Compound, Space group, Case, Functional, Remark, Result
Al₅Si, Cmmm, -, r²SCAN, -, "temperature coefficient of resistivity at 300 K 0.38 % per K; resistivity ρ at T = 77 K 0.56 μΩ·cm; ρ_wire (8 nm, 300 K, best of three axes) 13 μΩ·cm; current-weighted carrier mean free path ℓ (300 K) 13 nm; Drude relaxation time at 300 K 8.2 fs; electronic thermal conductivity LσT at 300 K (Wiedemann–Franz) 150 W/(m K)"
MnBO₃, C2/c, -, r2SCAN+U, -, V/N 9.2 Å3/atom
ZrFeZn₁₁, C2/m, -, r²SCAN, -, largest spin magnetic moment in an atom-centered sphere 2.59 Bohr magnetons
RbMgFe₂Br₈, P1, -, r2SCAN+U+rVV10, -, E_hull 63 meV per atom; crystallographic density Dx 3.95 g/cm^3
PdAuSb, I4mm, -, HSE, -, computed band gap Eg 0.00 eV
defect chalcopyrite zinc thiogallate, -, at 600 K, r²SCAN, -, lattice thermal conductivity along the a axis within a single 100 nm grain 3.4 W/(m K); phonon thermal conductivity in the b direction inside one 100 nm grain 3.4 W/(m K); grain-interior phonon thermal conductivity parallel to c at 100 nm grain size 4.5 W/(m K)
Li₂H₆PtO₆, P3̄, "free-standing 2D crystal, 2 layers", r2SCAN+D3(BJ), doubtful: the cell isn't fully relaxed, surface EA 1.53 eV
CaAg2Ge2, I4/mmm, -, r2SCAN with the coupling to phonons, -, "γ (r2SCAN, with SOC correction if any) 4.13 mJ/(mol K²)"